{"compound": "Zr6RuIr5", "space_group": "P2/m", "method": "DFT (r2SCAN)", "formation energy per atom [eV atom⁻¹]": -0.85}
{"compound": "Y2AlGaO6", "space_group": "P21/c, #14", "method": "hybrid DFT (HSE06)", "formation energy per atom [eV atom⁻¹]": -3.16}
{"compound": "Co4CuAl3", "space_group": "R-3m, #166", "method": "DFT-PBEsol", "formation energy per atom [eV atom⁻¹]": -0.41}
{"compound": "VNbMoRu3", "space_group": "P4mm, #99", "method": "DFT-PBEsol", "formation energy per atom [eV atom⁻¹]": -0.11}